formula	space group	functional	result
Sr₂PtScO₆	C2/m	r2SCAN meta-GGA	absolute value of eQV_zz/h at the scandium nucleus 1.89 MHz; highest pure quadrupole resonance frequency of scandium 0.403 MHz
K₃MnCr₂Se₆	C2/m	r2SCAN meta-GGA	absolute value of eQV_zz/h at the chromium nucleus 3.83 MHz; highest pure quadrupole resonance frequency of chromium 2.10 MHz
C₆H₇K₂NO₉S	P1̄	r2SCAN+rVV10	absolute value of eQV_zz/h at the sulfur nucleus 11.4 MHz; highest pure quadrupole resonance frequency of sulfur 5.73 MHz
AcSnRuO₆	P3̄1c	r2SCAN meta-GGA	absolute value of eQV_zz/h at the ruthenium nucleus 9.50 MHz; highest pure quadrupole resonance frequency of ruthenium 2.80 MHz; Vzz(O) 5.62 ×10²¹ V/m²; EFG asymmetry (O) 0.83; absolute value of eQV_zz/h at the oxygen nucleus 3.48 MHz; highest pure quadrupole resonance frequency of oxygen 0.947 MHz